First-principles data

formula	symmetry	method	result
Ni	Fm-3m	PBE	unit cell volume 43.50 Å³; number of atoms in the cell 4
cubic Ti₇TaN₈	Fm3̄m	r2SCAN	unit cell volume (Z = 4) 617.0 Å³
GaInAsSb	Pmm2	LDA	unit cell volume 111.5 Å³; number of formula units Z 1
tetragonal Cu₄GeP₈	I4₁/a	r²SCAN+rVV10	unit cell volume 850.2 Å³; number of atoms in the cell 52
Hf3SnC2	P-3m1	PBEsol	unit cell volume (Z = 2) 215.3 Å³
FeCoSn4	I422	PET-OMat-S (machine-learned potential)	unit cell volume 227.6 Å³; number of atoms in the cell 12; volume per atom 18.97 Å³
rhombohedral Ti₂Mo₅	R3̄m	EAM (force field)	unit cell volume (hexagonal axes, 21 atoms) 339.0 Å³; volume per atom 16.14 Å³
rhombohedral SnGeCO	R3m	PBEsol	unit cell volume (hexagonal axes) 175.1 Å³; number of formula units Z 3
orthorhombic Ge₅Sn₇	Pmm2	PBEsol	unit cell volume (12 atoms) 354.4 Å³
Tl3AsSe3	R3m	r²SCAN+rVV10	unit cell volume (hexagonal axes) 624.5 Å³; number of formula units Z 3
tetragonal Yb₃SbI₂Br	P4/mmm	r²SCAN+rVV10	unit cell volume (7 atoms) 233.4 Å³
monoclinic Al(OH)₂Br·2H₂O	C2/c	r²SCAN+rVV10	unit cell volume (Z = 4) 515.5 Å³; volume per atom 10.74 Å³